Simulation summary

| Formula | Symmetry | System | Theory | Remark | Formation energy from the elements [eV per atom] |
|---|---|---|---|---|---|
| FeSnF₄ | P1̄ | - | r²SCAN+U | - | -2.46 |
| La₃AuGa₅ | P6̄2m | - | PET-OMat-S (machine-learned potential) | - | -0.63 |
| Ni₀.₃₇₅Cu₀.₆₂₅WO₄ | P2/c | substitutionally disordered alloy | r²SCAN+U | - | -1.81 |
| ordered Ge₀.₅Si₃.₅C | Cm | - | rVV10 | doubtful: it includes the strain energy of another functional's geometry | 0.25 |
| LuInI₆ | C2 | - | PET-MAD-S 1.6+D3(BJ) (machine-learned potential) | - | -1.36 |
| RbBaGaTe₃ | Cmcm | - | r²SCAN+rVV10 | - | -1.20 |
| EuBi₃V₄O₁₆ | P4̄m2 | - | r²SCAN | - | -2.33 |
| BaIrZnAl₂ | P4/mmm | - | r²SCAN | - | -0.54 |
| ScIrGa | Pnma | - | r²SCAN | - | -0.94 |
| YAgO₂ | P2/c | - | HSE06 | - | -2.31 |
| MgSb₂F₁₂ | C2 | - | r²SCAN+rVV10 | - | -2.78 |
| TlZnInF₆ | Imma | - | r²SCAN | - | -2.54 |
| LaOBr | P4/nmm | - | rev-vdW-DF2 | - | -3.13 |
| Y2Ni5Si4 | Fmmm | - | r²SCAN | - | -0.72 |
| Hf2IrCo2 | P4/mbm | - | PET-OMat-S (machine-learned potential) | - | -0.51 |
| Rh₂ZnGa | Pmma | - | r²SCAN | - | -0.66 |
| FeRh₁₈Zn₁₀B₈ | P4/mbm | - | r²SCAN | - | -0.45 |
| In₂Bi | P6₃/mmc | - | RPA@r²SCAN | - | 0.01 |
| AgMnSe₂ | Pm | - | r²SCAN | - | -0.50 |
| TaNbMo2 | P4/mmm | - | HSE06 | doubtful: it includes the strain energy of another functional's geometry | -0.17 |
| LiInO2 | I41/amd | - | r²SCAN+rVV10 | - | -2.00 |
| BiN₂F₅ | Immm | - | LDA | doubtful: it includes the strain energy of another functional's geometry | -1.49 |
| SrCu₂AgSb₂ | P3̄m1 | - | r²SCAN | - | -0.35 |
| K₂ZnSiTe₄ | I4̄2m | - | r²SCAN+rVV10 | - | -0.74 |